Compound  Symmetry  Case  Functional  Remark  Result
rhombohedral BiAlO3  -  Sn_{Bi} defect, in the growth regime where the defect forms most readily  r2SCAN with HSE06 band edges  -  formation energy in the 0 charge state with the Fermi level at the valence band maximum 2.29 eV; formation energy in the -1 charge state with the Fermi level at the valence band maximum 4.52 eV
Pm-3m HoRh(100) on Im-3m Cs(100)  -  -  r2SCAN+rVV10  -  interface separation energy 1.18 J m⁻²; shortest distance across the interface 3.07 angstrom; contact potential 2.09 eV
rhombohedral Bi2Se3  R-3m  Vac_{Bi} defect  r2SCAN+rVV10 with HSE06 band edges  -  (−3/+1) level relative to the valence band maximum 0.35 eV; (−3/+1) level's depth below the conduction band minimum 0.47 eV
PbAc2MgO6  P21/c  -  r2SCAN shifted to the HSE06 gap  -  long-wavelength refractive index 2.07; electronic contribution to the dielectric constant 4.29; refractive index at 589 nm 2.12; birefringence in the long-wavelength limit 0.023; birefringence at 589 nm 0.025; V-number 26
GeP3  R-3m  -  r2SCAN  metallic, and in good metals electrons carry most of the heat  κel at room temperature from the Wiedemann–Franz relation 35 W/m·K; Pugh ratio (K/G) 1.41; compressional wave velocity 5.24 km s⁻¹; transverse speed of sound 3.16 km s⁻¹; vm 3.50 km s⁻¹; Debye temperature θD 396 K; minimum lattice contribution to the thermal conductivity 0.93 W/m·K
ZrSi3 on amorphous ZrO2  -  -  r2SCAN  a learned potential made the glass  vacuum WF of the gate electrode with the dielectric removed 4.162 eV; rigid work of separation 1.858 J m⁻²
NaGaTe2  Cmc21  -  r2SCAN  -  ε_elec from r2SCAN 6.45
ZnIn2SnN4  I-4  -  mBJ  -  orientationally averaged effective hole mass (harmonic average) 0.269 m_0
Co6BGa2  P-62m  no spin  AM05  doubtful: it includes the strain energy of another functional's geometry  energy difference ΔE relative to the calculation started from ferromagnetic (FM) order 57.53 meV per Co atom
ScTl2InCl6  R3  uniaxially strained by +3% along [1-100], zero transverse strain  PBEsol  without LO-TO splitting  top zone-centre optical mode 263 1/cm
MoNi2  Fd-3m  cell parameters taken from NbNi2  r2SCAN  -  electronic density of states near the Fermi level (within about 0.2 eV) 1.222 states/eV per atom; spin polarization near EF -19.00 %; largest atomic spin magnetic moment 0.667 μ_B
BiCoPa2O8  I-4  -  r2SCAN+U  -  hull distance 98 meV/atom; density 9.09 g/cm3; formation energy E_f calculated with spin–orbit coupling (SOC) -2.752 eV per atom
MgGa2Se4  R-3m  -  PET-OMat-S+D3(BJ) (machine-learned potential)  -  C44 3.81 GPa; Poisson's ratio from the Hill-averaged bulk and shear moduli 0.325
PdSn3/3C-SiC (001) metal-semiconductor junction  -  -  r2SCAN with HSE06 band edges  this method failed its lab check  electron injection barrier 0.68 eV; hole injection barrier 1.54 eV
Ag3AsO4  C2/c  free carriers (electrons)  HSE06 + spin-orbit coupling  -  Seebeck coefficient S at room temperature and doping concentration 1e+18 cm⁻³ -396 uV/K; Seebeck coefficient S at room temperature and doping concentration 1e+19 cm⁻³ -205 uV/K; Seebeck coefficient S at room temperature and doping concentration 1e+20 cm⁻³ -64 uV/K
KBiO2  C2/c  -  HSE06  -  formation energy from the elements -1.32 eV per atom